First-principles data

Calculations on a (10-12)-oriented surface of Lu2AsTe in P63/mmc with r²SCAN+rVV10 yield a specific surface energy of 1.2 J m⁻².
Calculations on a (110)-oriented surface of Cu2HgGeSe2Te2 in Fmm2 (14.9 Å thick film) with DFT (LDA) (remark: doubtful: it includes the strain energy of another functional's geometry) yield a specific surface energy of 0.8 J m⁻².